| Formula | Space group | Case | Functional | Frequency at which the normalised accumulated lattice thermal conductivity for 100 nm crystallites reaches 50% [cm^-1] | Frequency at which the normalised accumulated lattice thermal conductivity for 100 nm crystallites reaches 90% [cm^-1] |
|---|---|---|---|---|---|
| ZnMg3O4 | Pmmm | at 600 K | r2SCAN | 203 | 434 |
| ScYBa2S5 | Cmc21 | at 300 K | r2SCAN+rVV10 | 55 | 261 |